First-principles data

Crystal, Space group, Method, Volume-normalised absorption cross-section of a small spherical particle in water over 400–700 nm [μm²/μm³], Volume-normalised absorption cross-section of a small spherical particle in water over 700–1350 nm [μm²/μm³]
La2IrAgZn, P21/m, r2SCAN meta-GGA, 18, 6.0
IrCuSn₄, I4/mcm, r2SCAN meta-GGA, 9.3, 2.9
La₄IrIn₂, C2/m, r2SCAN meta-GGA, 21, 6.3
Mg₂Co₅GaB₂, P4/mbm, r2SCAN meta-GGA, 19, 6.4
La₂Mg₃Ag₄, Cmce, r2SCAN meta-GGA, 25, 4.2
MgNiPtGa, I4̄m2, r2SCAN meta-GGA, 18, 5.4
TiNiAl, P6̄2m, r2SCAN meta-GGA, 13, 3.3
Cu2AuGa, P4/mmm, r2SCAN meta-GGA, 22, 2.9
Sc6Ni5Ge, Immm, r2SCAN meta-GGA, 16, 11
VFe2Ir, P4/mmm, r2SCAN meta-GGA, 7.7, 3.4
TaNb₅, Cmmm, r2SCAN meta-GGA, 13, 4.6
SrMg₄Pt₂, P4₂/mnm, r2SCAN meta-GGA, 25, 4.1